Compound	Symmetry	Case	Method	Remark	Effective mass of electrons [m₀]
trigonal CsCdBiCl<sub>6</sub>	P312	-	AM05	-	1.24
monoclinic MgZnO<sub>2</sub>	C2/m	+1.5% biaxial strain in the (001) plane	DFT (PBEsol)	-	0.26
cubic CaMg<sub>3</sub>Te<sub>4</sub>	Pm-3m	-	DFT (PBEsol)	doubtful: the gap is so narrow that the bands may be inverted	0.21
monoclinic BiGa<sub>2</sub>CrO<sub>6</sub>	C2/c	-	r2SCAN+U	-	2.70
triclinic C<sub>14</sub>H<sub>8</sub>Cl<sub>2</sub>	P-1	-	r2SCAN+rVV10	-	2.80
cubic PtSi<sub>64</sub>	P-43m	-	r2SCAN meta-GGA	-	0.31
BaGeTeO6	P-6c2	-	r2SCAN+D3(BJ)-ATM	-	0.50
monoclinic HfZr<sub>2</sub>S<sub>6</sub>	C2/m	-	r2SCAN+rVV10	-	0.72
monoclinic MnCrSbF<sub>6</sub>	C2/c	-	r2SCAN+U	-	13.00
double perovskite He<sub>2</sub>CaZrF<sub>6</sub>	-	-	r2SCAN meta-GGA	-	4.30
tetragonal Na<sub>3</sub>AlF<sub>6</sub>	I4/mmm	at 5 GPa	r2SCAN meta-GGA	-	0.62
triclinic Ag<sub>3</sub>Hf<sub>2</sub>F<sub>14</sub>	P-1	-	r2SCAN meta-GGA	-	4.50
monoclinic C<sub>14</sub>H<sub>12</sub>N<sub>2</sub>O<sub>4</sub>S	P2<sub>1</sub>	-	r2SCAN+rVV10	-	8.50
monoclinic Nb<sub>2</sub>Re<sub>2</sub>S<sub>7</sub>Te	Pm	+1% uniaxial strain along [010]	r2SCAN+rVV10	-	1.77
monoclinic Rb<sub>2</sub>PbHg<sub>2</sub>Te<sub>4</sub>	C2/m	-	r2SCAN+rVV10	-	0.37
triclinic C<sub>2</sub>BrNO	P-1	on the lattice of C2ClNO	HSE06+D3	-	2.40
monoclinic C<sub>13</sub>H<sub>18</sub>O<sub>2</sub>S<sub>5</sub>	C2/c	-	r2SCAN+rVV10	-	5.00
C6H16B2Cl4N2	P-1	-	r2SCAN+D3(BJ)	-	1.06
Hg2ZnF8	P-1	-	r2SCAN+rVV10	-	2.40
monoclinic Li<sub>2</sub>Cr<sub>2</sub>PaO<sub>7</sub>	Cm	-	r2SCAN+U	-	3.90
orthorhombic NiTa<sub>2</sub>O<sub>6</sub>	Cmmm	-	r2SCAN meta-GGA	not the ground state; doubtful	0.87
Tl3CeBi2S6	C2/m	-	r2SCAN+rVV10	-	0.28
monoclinic LiAcNbN<sub>3</sub>	C2/c	-	r2SCAN meta-GGA	-	0.52
Cu2WTe4	I-42m	-	r2SCAN+rVV10	-	1.10
monoclinic NaTlCdTe<sub>2</sub>	C2/m	-	DFT (PBEsol)	-	0.26
tetragonal K<sub>3</sub>MgCl<sub>5</sub>	I4/mcm	-	r2SCAN+rVV10	-	0.44
ZnInMoO4	Imma	-	r2SCAN+U	-	0.32
triclinic YGaI<sub>2</sub>Cl<sub>2</sub>	P-1	+2% biaxial strain in the (001) plane	r2SCAN meta-GGA	doubtful	1.34
orthorhombic K<sub>2</sub>AuSb	Cmcm	-	r2SCAN+rVV10	-	0.35
monoclinic NaC<sub>2</sub>O<sub>3</sub>N<sub>2</sub>H<sub>3</sub>	P2<sub>1</sub>/m	-	r2SCAN meta-GGA	-	5.30
HgH2SCl2	Cmc21	-	r2SCAN+rVV10	-	0.54
rhombohedral Ag<sub>2</sub>ZrBr<sub>6</sub>	R-3	-	r2SCAN+rVV10	-	1.70